{"formula": "La2Ir5Zn5", "sg": "Pmmm", "xc": "DFT (r2SCAN)", "CIE L*": 81, "CIELAB red-green coordinate a*": 2, "colour coordinate b*": 8, "chroma (C*ab)": 8}
{"formula": "hexagonal FeInO3", "case": "3 GPa", "xc": "SevenNet-l3i5 (machine-learned potential)", "remark": "not the ground state", "softest optical mode frequency at q = 0 (negative if unstable) [cm^-1]": 74.70}
{"formula": "Nb9W", "sg": "P21/m, #11", "xc": "DFT (r2SCAN)", "Fermi-level density of states [per eV per atom]": 1.26}
{"formula": "MgO11Ti5", "sg": "Cmc21, #36", "xc": "DFT (r2SCAN)", "mass density [g/cm³]": 3.64, "energy relative to competing phases [meV per atom]": 60, "cohesive energy per atom [eV/atom]": 6.56}
{"formula": "C2H5ClN6PbS", "sg": "P21/c, #14", "xc": "r2SCAN+rVV10", "hole effective mass along the b axis [m_e]": 1.8, "m* of holes at 22° from the normal to (001) [m_e]": 12, "effective mass of holes in a direction inclined at 9° to [10−1] [m_e]": 15}
{"formula": "LaMn2O5(010) surface", "sg": "Pbam, #55", "case": "terminated by 2 O over La, from the bulk band edges", "xc": "hybrid DFT (HSE06)", "surface EA [eV]": 4.5}
{"formula": "rutile GeO2", "case": "As–As complex (As(Ge)–As(Ge))", "xc": "DFT (r2SCAN)", "(+2/0) transition level above the valence band [eV]": 2.19}
{"formula": "C12H12I3N2Sb", "sg": "P-1, #2", "xc": "r2SCAN+rVV10", "B/G ratio": 2.17, "longitudinal speed of sound [km s⁻¹]": 2.68, "transverse speed of sound [km s⁻¹]": 1.43, "average sound velocity [km s⁻¹]": 1.60, "Debye temperature θD [K]": 197, "minimal lattice thermal conductivity (k_min) [W/(m·K)]": 0.53}
{"formula": "As5GaGeSiZn2", "sg": "C2221, #20", "xc": "DD-r2SCANH with spin-orbit coupling", "calculated Eg [eV]": 1.4}
{"formula": "P63/m Ti3Se4(10-10) on F-43m BeSe(110)", "xc": "r2SCAN+rVV10 with HSE06 band edges", "remark": "this method failed a lab check: a barrier's change between two metals on one substrate", "n-SBH [eV]": 0.971, "p-SBH [eV]": 2.36}
{"formula": "Ir5RuY6", "sg": "Immm, #71", "xc": "DFT (r2SCAN)", "4d orbital population per Y atom (occupied states)": 2.1, "occupied Y 4d band centre relative to EF [eV]": -2.62, "4d orbital population per Ru atom (occupied states)": 7.5, "occupied Ru 4d band centre relative to EF [eV]": -1.64, "5d orbital population per Ir atom (occupied states)": 8.1, "occupied Ir 5d band centre relative to EF [eV]": -2.48}
{"formula": "Ta2AgAl3", "sg": "P63/mmc", "case": "neutral Ag vacancy, 36-atom cell", "xc": "DFT (PBEsol)", "electronic DOS in a window of about ±0.4 eV centered on the Fermi energy [states/eV per atom]": 0.319}
{"formula": "CdCu2GeSSe3", "sg": "Cm, #8", "xc": "DFT (r2SCAN)", "bulk modulus K [GPa]": 67}
{"formula": "ZrO2(101) (tetragonal zirconia type)/RuAl(110) interface", "xc": "r2SCAN+rVV10", "remark": "this method failed a lab check: a work of adhesion's change between two substrates", "work of separation (WoS) [J m⁻²]": 1.51, "work of adhesion Wad (at most 2γ_metal) [J m⁻²]": 1.51, "contact angle [deg]": 116}
{"formula": "BaMnO6Ru", "sg": "P312, #149", "xc": "r2SCAN+U", "fully spin-polarised energy range at the top of the valence band [eV]": 0.65, "energy of the other spin channel's band edge above the conduction band minimum [eV]": 0.61}
{"formula": "Ru2ZrSi", "sg": "Fm-3m", "xc": "r2SCAN+SOC", "remark": "The undoped crystal's own electrons and holes change the coefficient by 10 μV/K or more up to 10¹⁹ per cm³ at 600 K and up to 10¹⁹ at 900 K, and the second set's often at heavier doping and lower temperature too. Those values hang on the gap, and on giving electrons and holes the same relaxation time. HSE06 gives these bands a gap of 0.89 eV", "thermopower S (undoped, T = 300 K) [uV/K]": 314, "thermopower S (undoped, T = 600 K) [uV/K]": 161, "thermopower S (undoped, T = 900 K) [uV/K]": 122}
{"formula": "SbAsTeSe2", "sg": "R3m", "case": "Se on Te's site, in the growth that favours it most", "xc": "r2SCAN+rVV10 with HSE06 band edges", "formation energy at the VBM for charge state 0 [eV]": 0.24}
{"formula": "luzonite-type Ga3InN4", "xc": "DFT (r2SCAN)", "EFG asymmetry parameter η at the N site": 0.00, "unsigned quadrupole coupling constant (QCC) of N [MHz]": 0.627, "frequency of the uppermost N NQR line [MHz]": 0.470}
{"formula": "Au3Ti2Zn3", "sg": "R3m, #160", "xc": "DFT (r2SCAN)", "shear modulus μ [GPa]": 26.5, "Young's modulus E [GPa]": 74.7, "Poisson ratio": 0.41, "mass density [g/cm³]": 11.6, "bulk modulus [GPa]": 142, "universal anisotropy": 26}
{"formula": "BaGeTeO6", "sg": "P-6c2", "case": "Ge on Te's site", "xc": "r2SCAN with HSE06 band edges", "remark": "further charges may be stable", "ZPL energy for electron capture by the -1 charge state [eV]": 2.07, "relaxation energy for electron capture in charge state -1 [eV]": 1.50, "average vibrational quantum for electron capture by a centre of charge -1 [meV]": 67, "lower bound to the Huang-Rhys S factor for electron capture at a centre in charge state -1": 22.5, "classical barrier for nonradiative electron capture in the -1 charge state [eV]": 0.05}
{"formula": "F3MoNa3O3", "sg": "R3, #146", "case": "-4.5% (0001) biaxial strain, out-of-plane dimension fixed", "xc": "DFT (r2SCAN)", "average distance from each atom to its closest neighbor [Å]": 1.983, "shortest Na nearest-neighbour distance [Å]": 2.157, "maximum first-shell bond length around sodium [Å]": 2.366}
{"formula": "As2Se2Te", "sg": "R3m, #160", "xc": "r2SCAN and r2SCAN+rVV10", "remark": "signs depend on the cell's orientation", "linear electro-optic coefficient r51 [pm/V]": -14.8, "linear electro-optic coefficient r33 [pm/V]": -7.75, "linear electro-optic coefficient r22 [pm/V]": 3.47, "linear electro-optic coefficient r13 [pm/V]": -0.25}
{"formula": "IrO4Rb3", "sg": "I4/mmm, #139", "xc": "r2SCAN shifted to the HSE06 gap", "refractive index in the long-wavelength limit": 1.98, "optical dielectric constant": 3.94, "n at 589 nm": 2.10, "double refraction at long wavelengths": 0.448, "birefringence Δn at 589 nm": 0.588, "threshold energy for direct absorption of 1 per micrometer [eV]": 1.94}
{"formula": "Ir2Mg3Mn", "sg": "Fd-3m, #227", "xc": "DFT (r2SCAN)", "calculated band gap including spin-orbit coupling [eV]": 0.00}